Formula	Symmetry	System	Method	Remark	Result
LaZn2PN4	I-42m	(101)-oriented surface, top layer half a plane of La, then N	DFT (r2SCAN)	-	surface formation energy 1.57 J m⁻²
Zr4NiSi4	C2/m	-	vdW-DF2	-	electronic density of states near the Fermi level (within about 0.2 eV) 0.565 states/eV per atom
Rb2PbSb2	Ibam	-	rVV10	doubtful: it includes the strain energy of another functional's geometry	E_form -0.24 eV per atom
NaAg(CN)2	C2/c	-	DFT (r2SCAN)	-	mass density 2.95 g/cc
TiMnC	P-62m	-	DFT (r2SCAN)	-	σ_abs/V for a small spherical nanoparticle in water at λ = 400–700 nm 6.8 μm²/μm³; σ_abs/V for a small spherical nanoparticle in water at λ = 700–1350 nm 2.6 μm²/μm³
K2CeMgTe4	P2/m	-	r2SCAN with spin–orbit coupling	-	spin-orbit-induced spin splitting in the valence band 0.00 meV; coefficient α of the SOC-induced valence-band spin splitting 0.00 eV Å; spin-splitting energy ΔE (CB) 0.00 meV; conduction band spin splitting parameter αc 0.00 eV Å
MgLu2C2	P-3m1	-	DFT (r2SCAN)	-	mass density 8.749 g/cc; average nearest-neighbor distance 2.445 angstrom; unit-cell parameter a 4.116 angstrom; lattice parameter c 5.153 angstrom; average distance from the Lu site to its 4 nearest neighbors 2.426 angstrom
K2SnF4	Fdd2	-	r2SCAN shifted to the HSE06 gap	-	RI at 589 nm (along a) 1.60; refractive index along the b axis at 589 nm 1.60; refractive index nc at 589 nm 1.56
NbCuSiSb	P4/nmm	-	r2SCAN+rVV10	-	E_form -0.13 eV per atom
HgPb4S5	R-3m	-	DFT (PBEsol)	-	electron band mass 0.17 m_0
La4InTe3	I4/mmm	V_Te^{0} (site 1 of 2), 32-atom supercell, elemental reference states	PET-OMAD-S (machine-learned potential)	-	E_form 3.42 eV
ZrTi2Zn3	P4/mmm	-	DFT (r2SCAN)	-	V/N 16.3 Å³ per atom